PBEsol gives BaCaOS (P63mc, hexagonal) a unit-cell volume of 200.9 Å³ and a number of atoms in the cell of 8. HSE06 gives RbI2 (I4/mmm, tetragonal) a unit-cell volume (12 atoms) of 656.1 Å³ and a volume per atom of 54.67 Å³. SevenNet-0 (machine-learned potential) gives K3LaBr6 (Fm-3m, cubic) a unit-cell volume of 1773 Å³, a number of atoms in the cell of 40 and a volume per atom of 44.34 Å³. LDA gives Ta7Mo (P4/mmm, tetragonal) a unit-cell volume (8 atoms) of 135.9 Å³ and a volume per atom of 16.99 Å³. PBEsol predicts that FeCoNi (I4mm, tetragonal) has a unit-cell volume of 64.02 Å³ and a number of formula units Z of 2. r2SCAN+rVV10 gives niobium(IV) selenide (NbSe2) (R-3m, rhombohedral) a unit-cell volume (hexagonal axes, Z = 3) of 203.0 Å³. r2SCAN+rVV10 predicts that alpha-gadolinium metal has a unit-cell volume (2 atoms) of 66.40 Å³ and a volume per atom of 33.20 Å³. MACE-MPA-0 (machine-learned potential) gives Ti2Ir3Pt3B2 (P4mm, tetragonal) a unit-cell volume of 147.0 Å³, a number of atoms in the cell of 10 and a volume per atom of 14.70 Å³. MACE-MPA-0 (machine-learned potential) gives In2AlP3 (I-4m2, tetragonal) a unit-cell volume of 293.9 Å³ and a number of atoms in the cell of 12. r2SCAN gives NaPrFeH6 (P3m1) a unit-cell volume (Z = 1) of 84.15 Å³. PBE+D3(BJ) predicts that NbMoSe2S2 (P3m1, trigonal) has a unit-cell volume of 115.1 Å³ and a number of formula units Z of 1. r2SCAN+rVV10 predicts that BaAuSnBi (Cmcm) has a unit-cell volume of 489.0 Å³ and a number of formula units Z of 4.